First-principles data

MnZn in P4/nmm by r2SCAN -> E_hull 48 meV atom⁻¹, cohesion energy 2.41 eV atom⁻¹, density of states at the Fermi level 0.40 per eV per atom, Sommerfeld constant without mass enhancement 1.88 mJ/(mol K²), calculated density 6.99 g/cc
Ti4GeC2Se in P-6m2 by r2SCAN -> E_hull 23 meV atom⁻¹, cohesion energy 6.08 eV atom⁻¹, density of states at the Fermi level 0.40 per eV per atom, Sommerfeld constant without mass enhancement 7.60 mJ/(mol K²), calculated density 5.69 g/cc
Au2MnAl in P4/mmm by r2SCAN -> E_hull 14 meV atom⁻¹, cohesion energy 3.79 eV atom⁻¹, density of states at the Fermi level 0.28 per eV per atom, Sommerfeld constant without mass enhancement 2.68 mJ/(mol K²), calculated density 12.26 g/cc, heat of formation with spin-orbit effects included -0.392 eV atom⁻¹
CeRuSn in C2/m by r2SCAN -> E_hull 0.0 meV atom⁻¹, cohesion energy 5.21 eV atom⁻¹, density of states at the Fermi level 0.60 per eV per atom, Sommerfeld constant without mass enhancement 4.26 mJ/(mol K²), calculated density 8.71 g/cc, heat of formation with spin-orbit effects included -0.703 eV atom⁻¹